Computed values

NaInSe2 (sodium indium selenide) in R-3m; DFT (r2SCAN); bulk over shear modulus 1.62; longitudinal sound speed 3.95 km/s; transverse sound speed 2.30 km/s; mean sound speed 2.55 km/s; Debye temperature 263 K; minimum lattice thermal conductivity 0.57 W/(m K)
HfW2O6 (hafnium tungsten oxide) in Pbcn; DFT (r2SCAN); density 10.31 g/cm³; energy above competing phases 43 meV/atom; cohesive energy 7.00 eV/atom; states at Fermi level 0.11 per eV per atom
Ta-Ga compound TaGa in Cmcm; DFT (r2SCAN); unscreened plasma energy of free electrons 3.41 eV; least unscreened plasma energy over polarisations 3.07 eV; lowest plasmon 18.95 eV; sunlight absorbed by an opaque piece 45 %; daylight through a 10 nm film 23 %; width of hyperbolic range 0.00 eV
Fe3O3(PO4)·3H2O in P1; r2SCAN+U+rVV10; density 2.93 g/cm³; energy above competing phases 92 meV/atom; vs experiment: Fe3(OH)6PO4 (asowskite): density = 2.5 g/cm³
AgGa2AsS2 in Cmc21; DFT (r2SCAN); net moment 0.00 μB/atom
Cd2Mg4Se5Te in P1, +2% [001] uniaxial strain, lateral dimensions fixed; TPSSh; calculated smallest direct gap 2.466 eV
H7N2O4P in P212121; r2SCAN+rVV10; mean electron mass 0.72 m_e
amorphous Hf0.9Sc0.1O1.95 on AlGaAs2; dielectric-dependent PBE0 (remark: a learned potential made the glass; this method failed its lab check); calculated insulator gap 6.061 eV